compound  method  remark  result
Er(0001) [P63/mmc] deposited on Si2CN4(100) [Aea2]  r²SCAN+rVV10 with HSE06 band edges  this method failed a lab check: a barrier's change between two metals on one substrate; 4f levels left out  Ec − EF at the interface 2.06 eV; EF − Ev at the interface 3.71 eV
TaNi2Ga/SiGe(110) Schottky junction  r²SCAN with HSE06 band edges  this method failed its lab check  Ec − EF at the interface 0.64 eV; EF − Ev at the interface 0.40 eV
AlB2(0001) [P6/mmm] deposited on BaTi2O5(001) [C2]  r²SCAN+rVV10 with HSE06 band edges  this method failed a lab check: a barrier's change between two metals on one substrate  Ec − EF at the interface 2.91 eV; EF − Ev at the interface 0.66 eV
HfN(100) [Fm-3m] deposited on CdSe(110) [F-43m]  r²SCAN+rVV10 with HSE06 band edges  this method failed a lab check: a barrier's change between two metals on one substrate  Ec − EF at the interface -0.33 eV; EF − Ev at the interface 1.72 eV
NiSi2(111)/PtTe2 monolayer junction  r²SCAN+rVV10 with HSE06 band edges  this method failed a lab check: a barrier's change between two contacts, against spectra  Ec − EF at the interface 0.826 eV; EF − Ev at the interface -0.175 eV
YRh5/GaN(0001) Schottky junction  r²SCAN with HSE06 band edges  this method failed its lab check  Ec − EF at the interface 1.13 eV; EF − Ev at the interface 2.03 eV
PtSi/AlSb(001) Schottky junction  r²SCAN with HSE06 band edges  this method failed a lab check: a barrier's change between two contacts on one III–V crystal; this method failed a lab check: a barrier's change between two nitrides or other such compounds on Si or Ge  Ec − EF at the interface 0.93 eV; EF − Ev at the interface 0.64 eV
ZrGa2 on AlGaAs2(001)  r²SCAN with HSE06 band edges  this method failed its lab check  Ec − EF at the interface 0.96 eV; EF − Ev at the interface 0.78 eV
NbRu(111) [P4/mmm] deposited on Cs2S3(110) [Cmc21]  r²SCAN+rVV10 with HSE06 band edges  this method failed a lab check: a barrier's change between two metals on one substrate  Ec − EF at the interface 1.77 eV; EF − Ev at the interface 0.65 eV
β-YF3-structured YF3(111) with a Ni(001) overlayer  r²SCAN+rVV10 with HSE06 band edges  -  Ec − EF at the interface 3.97 eV
Al(111) [Fm-3m] deposited on InSe(0001) [P63/mmc], lattice match 2  r²SCAN+rVV10 with HSE06 band edges  this method failed a lab check: a barrier's change between two metals on one substrate  Ec − EF at the interface -0.203 eV; EF − Ev at the interface 1.32 eV
Rh on BAs(110)  r²SCAN with HSE06 band edges  this method failed a lab check: a barrier's change between two contacts on one III–V crystal; this method failed a lab check: a barrier's change between two nitrides or other such compounds on Si or Ge  Ec − EF at the interface 1.39 eV; EF − Ev at the interface 0.37 eV